Calculated properties

Formula, Space group, Method, Result
Ga2S3, I41md, r2SCAN+rVV10 and r2SCAN, α_h 1.54; hole-polaron binding energy E_b 58 meV; effective mass of the hole polaron 1.5 m_0; effective LO phonon energy ħω_LO 37 meV
Al₂SbP, "P4̄m2, No. 115", r2SCAN+rVV10 and r2SCAN, α_h 0.205; hole-polaron binding energy E_b 11 meV; effective mass of the hole polaron 0.35 m_0; effective LO phonon energy ħω_LO 52 meV
Cu₃NbSe₂S₂, "Cmm2, No. 35", DFT (r2SCAN), α_h 0.105; hole-polaron binding energy E_b 4.4 meV; effective mass of the hole polaron 0.77 m_0; effective LO phonon energy ħω_LO 42 meV
Cs₃Sb₂Br₉, "P3̄m1, No. 164", r2SCAN+rVV10 and r2SCAN, α_h 5.50; effective LO phonon energy ħω_LO 17 meV
SrCaAuBi, "F4̄3m, No. 216", r2SCAN+rVV10 and r2SCAN, α_h 0.126; hole-polaron binding energy E_b 2.2 meV; effective mass of the hole polaron 0.13 m_0; effective LO phonon energy ħω_LO 17 meV
Y₅ScN₆, "C2/m, No. 12", DFT (r2SCAN), α_h 0.976; hole-polaron binding energy E_b 66 meV; effective mass of the hole polaron 0.65 m_0; effective LO phonon energy ħω_LO 66 meV
Ba5P4, Cmce, r2SCAN+rVV10 and r2SCAN, α_h 1.73; hole-polaron binding energy E_b 42 meV; effective mass of the hole polaron 1.1 m_0; effective LO phonon energy ħω_LO 23 meV
WMo₂S₆, "P6̄m2, No. 187", r2SCAN+rVV10 and r2SCAN, α_h 0.009; hole-polaron binding energy E_b 0.41 meV; effective mass of the hole polaron 0.87 m_0; effective LO phonon energy ħω_LO 48 meV
C4H2N5O6Rb, Pc, r2SCAN+rVV10 and r2SCAN, α_h 8.32; effective LO phonon energy ħω_LO 39 meV
CaCr₂O₇, "P2₁, No. 4", DFT (r2SCAN), α_h 12.1; effective LO phonon energy ħω_LO 46 meV
LaP5, P21/m, DFT (r2SCAN), α_h 0.439; hole-polaron binding energy E_b 9.9 meV; effective mass of the hole polaron 0.68 m_0; effective LO phonon energy ħω_LO 22 meV
ZnGa₂Te₂Se₂, "P1, No. 1", r2SCAN+rVV10 and r2SCAN, α_h 0.582; hole-polaron binding energy E_b 16 meV; effective LO phonon energy ħω_LO 27 meV